Simulation summary

Crystal, Symmetry, Case, Theory, Remark, Result
PdRhTe, Pnma, -, DFT (r2SCAN), -, formation energy -0.30 eV/atom
SrSbO2Br, Cmcm, -, DFT (r2SCAN), -, distance to the next valence band 1.05 eV
AlSbSr, Pnma, -, r²SCAN+rVV10, -, interband ε2 (0.5 eV) 9.4; interband ε2 (0.75 eV) 4.1; interband ε2 (1 eV) 3.3; interband ε2 (1.25 eV) 3.5; interband ε2 (1.5 eV) 5.6; interband ε2 (2 eV) 19
CoRuSc₄, P4/mmm, -, BLYP, -, density of states within about 0.2 eV of the Fermi level 0.732 states/eV per atom; spin polarisation near the Fermi level -2.52 %; largest spin moment on one atom 0.644 μB
Y2VO5, C2/c, "S substituting for O (site 2 of 5), 1 in 20", WC, doubtful: it includes the strain energy of another functional's geometry, substitution energy 2.87 eV
body-centered cubic Rb, -, -, DFT (r2SCAN), -, nearest neighbours (Rb–Rb) 4.97 Å
Ga₅HfRh₆, Cmmm, -, DFT (r2SCAN), -, unscreened plasma energy of free electrons 3.91 eV; least unscreened plasma energy over polarisations 2.92 eV; lowest plasmon 18.91 eV; sunlight absorbed by an opaque piece 49 %; daylight through a 10 nm film 27 %; width of hyperbolic range 0.00 eV
BaO₆Sr₂U, Pc, -, r²SCAN shifted to the HSE06 gap, -, refractive index at 589 nm (at 50° from c) 1.94; refractive index at 589 nm (along b) 1.95; refractive index at 589 nm (at 15° from a) 1.96